LiTi$_{20}$TaC$_{12}$O$_{11}$ (P31m) / PBEsol / volume of the conventional unit cell: 472.5 Å³ / number of formula units Z: 1 / volume per atom: 10.50 Å³
Ti$_2$WMoS$_2$Se$_6$ (Pmm2) / HSE06+D3(BJ) / volume of the conventional unit cell: 228.2 Å³ / number of formula units Z: 1
Mg$_2$LaTaO$_6$ (R$\bar{3}$) / MACE-MPA-0+D3(BJ) (machine-learned potential) / volume of the conventional unit cell (hexagonal axes): 387.8 Å³ / number of formula units Z: 3 / volume per atom: 12.93 Å³
Fe$_2$Ni$_3$ (C2/m) / PBE / volume of the conventional unit cell (Z = 2): 112.4 Å³
MoCo$_3$SiGe$_3$ (P1) / PET-OMat-S (machine-learned potential) / volume of the conventional unit cell: 105.8 Å³ / number of formula units Z: 1
TlCl (Cmcm) / PET-MAD-S 1.6 (machine-learned potential) / volume of the conventional unit cell (Z = 4): 246.3 Å³ / volume per atom: 30.78 Å³
Cs$_2$ScGaF$_6$ (Pm) / r2SCAN / volume of the conventional unit cell: 206.9 Å³ / number of atoms in the cell: 10
In$_4$Bi$_3$Te (P4mm) / r²SCAN+rVV10 / volume of the conventional unit cell (Z = 1): 247.6 Å³
ordered Mg$_2$Ga$_{0.5}$Al$_{0.5}$ (Amm2) / r2SCAN / volume of the conventional unit cell (12 atoms): 238.4 Å³ / volume per atom: 19.87 Å³
MgZnSe2 (I-42d) / PET-OMat-S (machine-learned potential) / volume of the conventional unit cell: 404.4 Å³ / number of formula units Z: 4
LuCr$_2$Al$_4$ (I4/mmm) / r2SCAN / volume of the conventional unit cell (14 atoms): 231.4 Å³
Sc$_5$InN$_6$ (C2/m) / r2SCAN / volume of the conventional unit cell (24 atoms): 280.3 Å³
C14 MgZn$_2$ / PBEsol / volume of the conventional unit cell (12 atoms): 190.3 Å³
CuAu-I-type MnPd / LDA / volume of the conventional unit cell (Z = 1): 27.09 Å³
BiSbSe3 (R3m) / r²SCAN+rVV10 / volume of the conventional unit cell (hexagonal axes, 15 atoms): 422.0 Å³
Hf$_8$Al$_2$Bi$_2$N$_5$ (P$\bar{3}$m1) / r2SCAN / volume of the conventional unit cell (17 atoms): 278.3 Å³ / volume per atom: 16.37 Å³
BiC$_6$F$_3$ (P$\bar{1}$) / r²SCAN+rVV10 / volume of the conventional unit cell (Z = 4): 449.6 Å³
ordered InAs$_{0.2}$Sb$_{0.8}$ (Cm) / LDA / volume of the conventional unit cell (20 atoms): 648.9 Å³
Co3CrNaS5 (Cm, monoclinic) / r2SCAN / volume of the conventional unit cell (Z = 4): 715.2 Å³ / volume per atom: 17.88 Å³
In$_2$Al$_3$As$_5$ (I$\bar{4}$m2) / PET-OMat-S (machine-learned potential) / volume of the conventional unit cell: 516.2 Å³ / number of formula units Z: 2
MgAgBi (F$\bar{4}$3m) / LDA / volume of the conventional unit cell (12 atoms): 282.6 Å³ / volume per atom: 23.55 Å³
Li$_2$CaCu$_2$As$_2$ (R$\bar{3}$m) / PBEsol / volume of the conventional unit cell (hexagonal axes): 342.9 Å³ / number of formula units Z: 3
Co4Ni2Al3In3 (I4/mmm) / HSE06 (remark: doubtful) / volume of the conventional unit cell: 337.1 Å³ / number of atoms in the cell: 24 / volume per atom: 14.05 Å³
Ga$_2$Al$_3$PAs$_4$ (I$\bar{4}$m2) / PBEsol / volume of the conventional unit cell: 446.3 Å³ / number of formula units Z: 2
NbNiGe (P4/nmm) / HSE06 / volume of the conventional unit cell: 84.78 Å³ / number of formula units Z: 2 / volume per atom: 14.13 Å³
sodium yttrium oxide (NaYO$_2$) (P6$_3$/mmc) / PET-OMat-S (machine-learned potential) / volume of the conventional unit cell (Z = 2): 114.8 Å³ / volume per atom: 14.35 Å³
MgZnGe (F$\bar{4}$3m) / r²SCAN+rVV10 / volume of the conventional unit cell (12 atoms): 219.4 Å³ / volume per atom: 18.28 Å³
Rb$_2$SCl$_4$ (I4/mmm) / r2SCAN / volume of the conventional unit cell (Z = 2): 456.1 Å³
Zn$_2$Sn$_2$AsSb$_3$ (C2) / SevenNet-l3i5 (machine-learned potential) / volume of the conventional unit cell: 496.4 Å³ / number of formula units Z: 2 / volume per atom: 31.02 Å³
GeW$_2$O$_7$ (C2) / r²SCAN+U+rVV10 / volume of the conventional unit cell: 250.0 Å³ / number of formula units Z: 2
ScPtZn (Cmcm) / HSE06 / volume of the conventional unit cell (Z = 4): 207.2 Å³
ScAl$_4$BN$_6$ (P3m1) / MACE-MPA-0 (machine-learned potential) / volume of the conventional unit cell (12 atoms): 126.2 Å³